[DFT-r2SCAN] AuSiAs in C2: lattice vibrational entropy at 50 K = 11.1 J/(mol K), lattice vibrational entropy at 100 K = 31.8 J/(mol K), lattice vibrational entropy at 200 K = 66.9 J/(mol K), lattice vibrational entropy at 298 K = 92.7 J/(mol K), lattice vibrational entropy at 600 K = 141.9 J/(mol K), lattice vibrational entropy at 1000 K = 179.4 J/(mol K)
[DFT-r2SCAN] glassy Co₈₉Hf₁₁ (remark: a learned potential made the glass; some cells are partly ordered): vibrational entropy at 300 K = 3.82 k_B per atom, zero-point vibrational energy = 33.9 meV per atom
[DFT-r2SCAN] Nb2Co2Ga in P4/mbm: E_hull = 126 meV per atom, E_coh = 5.20 eV per atom, density of states at the Fermi level = 0.43 per eV per atom, band-structure Sommerfeld coefficient γ_band = 5.05 mJ/(mol K²), density ρ = 8.60 g/cm^3
[PBEsol+DMFT] Co2ZnSi in Cmmm: electronic specific heat coefficient = 7.700 mJ/(mol K²)